DFT results

- monoclinic Mg2ZnS3 (Cc): r²SCAN+rVV10 atomic volume 21 A^3/atom
- rhombohedral rubidium chlorate (R3m): r²SCAN rms atomic displacement of rubidium per Cartesian direction at 0 K 0.055 angstrom, rms atomic displacement of chlorine per Cartesian direction at 0 K 0.053 angstrom, rms atomic displacement of oxygen per Cartesian direction at 0 K 0.078 angstrom